First-principles data

CsCd4P2As in P4/mmm / GGA-PBEsol / unit cell volume (Z = 1) 206.7 Å³
ScWSi in Pnma / r²SCAN / unit-cell volume (12 atoms) 202.2 Å³ / volume per atom 16.85 Å³
sulvanite (Cu3VS4) / GGA-PBE / unit cell volume 160.3 Å³ / number of formula units Z 1
CeAg3Bi2 in P-3m1 / rMS-RPBEl / conventional cell volume 146.6 Å³ / number of atoms in the cell 6
Ca2NiSn2 in Pmmn / r²SCAN / conventional cell volume 495.0 Å³ / number of formula units Z 4
ZrCrNi2B2 in P-62m / GGA-PBE / volume of the unit cell (Z = 3) 194.8 Å³
ordered Fe2CoSi0.25Ge0.75 in P-43m / GGA-PBEsol / volume of the conventional unit cell (16 atoms) 176.3 Å³ / volume per atom 11.02 Å³
Sn3N4 in I-43d / DFT-LDA / unit-cell volume (Z = 4) 400.4 Å³
ordered PtGe0.5Si0.5 in Pmc2_1 / GGA-PBEsol / volume of the conventional unit cell (8 atoms) 124.5 Å³
CsSbAsF7 in Cm / r²SCAN / unit cell volume 398.8 Å³ / number of atoms in the cell 20 / volume per atom 19.94 Å³
ordered Ba0.75Sr0.25PtNi in Pmm2 / vdW-DF2 / cell volume 264.7 Å³ / number of atoms in the cell 12
Zr3Si3N8 in R3 / GGA-PBEsol / volume of the unit cell (hexagonal axes) 489.7 Å³ / number of atoms in the cell 42
RhCu8 in I4/mmm / MACE-MPA-0 (machine-learned potential) / unit-cell volume (18 atoms) 222.0 Å³ / volume per atom 12.33 Å³
Cr3Ir13 in Amm2 / GGA-PBEsol (remark: doubtful) / unit-cell volume (Z = 2) 435.0 Å³
Li3Ag in Cmmm / r²SCAN / cell volume 134.9 Å³ / number of atoms in the cell 8
AgInGa4Te3SSe4 in Cm / GGA-PBEsol / cell volume 747.2 Å³ / number of atoms in the cell 28
HfS2 in Fm-3m / optB88-vdW / volume of the conventional unit cell (12 atoms) 241.4 Å³ / volume per atom 20.12 Å³
ordered Li2Ba0.5Sr0.5O2 in C2/m / rigid-ion Morse (force field) / unit cell volume 248.8 Å³ / number of atoms in the cell 20 / volume per atom 12.44 Å³
C15 HfZn2 in Fd-3m / vdW-DF-C09 / unit-cell volume 378.1 Å³ / number of formula units Z 8 / volume per atom 15.75 Å³
cubic Na3Bi / GGA-PBE / unit cell volume (16 atoms) 456.4 Å³
In7PAs6 in R3m / GFN1-xTB (tight binding) / conventional cell volume (hexagonal axes, Z = 3) 1170 Å³
CoInCu in P3m1 / GGA-PBEsol / unit cell volume 43.79 Å³ / number of formula units Z 1 / volume per atom 14.60 Å³
KFeCl3 in Pnma / r2SCAN+U / cell volume V (20 atoms) 478.2 Å³
Hg2SSe in Cm / PET-OMAD-S (machine-learned potential) / volume of the conventional unit cell 432.1 Å³ / number of atoms in the cell 16 / volume per atom 27.01 Å³